First-principles data

Q: What does r2SCAN give for Au<sub>6</sub>ClInO<sub>8</sub> (No. 225)?
A: The EFG tensor eigenvalue V<sub>zz</sub> for In is 0.00 ×10²¹ V/m², the EFG tensor eigenvalue V<sub>zz</sub> for O is -9.19 ×10²¹ V/m², the EFG asymmetry parameter η at the O site is 0.00, the absolute value of eQV_zz/h at the oxygen nucleus is 5.69 MHz, the highest ν<sub>NQR</sub>(O) is 1.71 MHz and the EFG tensor eigenvalue V<sub>zz</sub> for Cl is 0.00 ×10²¹ V/m².

Task: estimate the r2SCAN result for Y8MnIn3 (P63mc, hexagonal).
Answer: occupation n_4d per Y atom 2.0, occupied Y 4d band centre relative to E<sub>F</sub> -1.42 eV, occupation n_3d per Mn atom 5.4, occupied Mn 3d band centre relative to E<sub>F</sub> -3.33 eV, occupation n_5s per In atom 1.2 and occupied In 5s band centre relative to E<sub>F</sub> -5.81 eV

Task: estimate the r2SCAN result for the Mössbauer hyperfine parameters of 121Sb in As<sub>2</sub>Ni<sub>4</sub>SbSr (No. 123).
Answer: chemical isomer shift of antimony with respect to InSb 1.96 mm/s, signed quadrupole coupling constant (QCC) of Sb -1.05 mm/s, EFG tensor eigenvalue V<sub>zz</sub> for Sb 2.39 ×10²¹ V/m² and EFG asymmetry parameter η at the Sb site 0.00

Q: What does r2SCAN+rVV10 give for C<sub>20</sub>H<sub>22</sub>N<sub>2</sub>NiO<sub>10</sub>S<sub>2</sub> (No. 2)?
A: The C<sub>45</sub> is -12.8 GPa, the C<sub>46</sub> is -1.9 GPa and the C<sub>56</sub> is 0.0 GPa.